First-principles data

Pb3SnSe2S2 (C2/m, No. 12) | BEEF-vdW | theoretical band gap E_g 0.42 eV
NiCrSb2 (P63/mmc, No. 194) | hybrid DFT (HSE06) (remark: not the ground state) | lowest zone-centre optic mode frequency (negative when imaginary) 39.55 1/cm
TiTe4 (P4/mcc, No. 124) | hybrid DFT (HSE06) | theoretical E_g (with SOC) 0.00 eV
kawazulite (Bi2Te2Se), -1.5% [1-100] uniaxial strain | PET-OMat-S+D3(BJ) (machine-learned potential) | mean atomic volume 31.5 A^3/atom
EuNi2Si2 (I4/mmm, No. 139) | DFT (r2SCAN) | CIELAB lightness L* 70 | a* value 6 | CIELAB b* 8 | C* 10
C10H9N3O4 (P-1, No. 2) | r²SCAN+rVV10 | minimum H–O interatomic distance 0.99 angstrom | minimum H–N interatomic distance 1.04 angstrom | minimum C–H interatomic distance 1.08 angstrom | minimum O–N interatomic distance 1.24 angstrom | minimum C–N interatomic distance 1.28 angstrom | shortest C–C distance 1.37 angstrom
Mn5Fe3Si16 (P4/mmm, No. 123), wavelength: 633, thickness: 10 | DFT (r2SCAN) | b* color value (+ yellow, − blue) 2 | chroma 2 | solar absorptance α_s (flat surface) 59 % | daylight transmittance at a film thickness of 10 nm 31 % | hyperbolic bandwidth 0.00 eV | 633 nm reflectivity contrast between light polarizations 15 points
ScCoNiGe2 (100) (I-4m2, No. 119), 3.8 Å thick film | DFT-PBEsol (remark: doubtful) | net magnetization 0.00 μB/atom
NbPt2 on Cd2SeTe(001) | DFT (r2SCAN) | specific interfacial energy 1.14 J/m^2
gadolinium(III) hydride (0001) (P-3c1, No. 165), 3 H termination above H | DFT (r2SCAN) | outward shift δz of outer H atoms with respect to mid-slab 0.00 angstrom
Ca2Pt2Hg (Immm, No. 71), fixed Ca2Pt2Zn cell | HISS+SOC | theoretical band gap E_g 0.00 eV
NpBrCl2 (Cc, No. 9) | r²SCAN+rVV10 | CBM effective mass 17.00 m0
Ta6VFe (100) (I4/mmm, No. 139), 8.9 Å thick film | DFT-PBEsol | WF 4.73 eV
corundum aluminium oxide, vacancy-assisted diffusion of substitutional Mg on Al sites, charge state -4 | DFT (r2SCAN) (remark: 1 of the search's elastic bands or relaxations gave no result, which could hide a lower path; The guest and the vacancy have formal charges of one sign, so they may repel, and be kept together only by the definition) | migration energy for two-dimensional diffusion in the (0 0 1) plane 2.53 eV | maximum saddle-point energy of jumps in which the solute moves 2.45 eV | E_m (3D, upper bound) 2.59 eV
ScTiIrCo (F-43m, No. 216) | DFT (r2SCAN) | electronic DOS in a window of about ±0.4 eV centered on the Fermi energy 0.420 states/eV per atom | spin polarisation near the Fermi level 57.51 % | largest on-site spin moment 1.519 μB
W3Fe (R-3m, No. 166) | PBEsol+DMFT | theoretical band gap E_g 0.00 eV